Simulation summary

| crystal | space group | method | remark | net magnetic moment [μB/formula unit] |
|---|---|---|---|---|
| CsSr2BrCl4 | I4/mcm | r2SCAN+rVV10 | - | 0.00 |
| Sc32MnSb31 (scandium manganese antimonide) | Im-3m | r2SCAN | - | 15.56 |
| Mn2Pd3 | I4/mmm | r2SCAN | - | 0.00 |
| SbAs7Cl20 | P1 | rev-vdW-DF2 | - | 0.00 |
| intermetallic WCu3 | Pm-3m | r2SCAN+SOC | another spin order may be lower | 1.34 |
| Ba2Mn2O5 | Pbam | r2SCAN+U | - | 0.00 |
| CoNi2Cu3 | Pmmm | LDA (VWN) | another spin order may be lower | 2.65 |
| Mg2InN | P63/mmc | r2SCAN | - | 0.00 |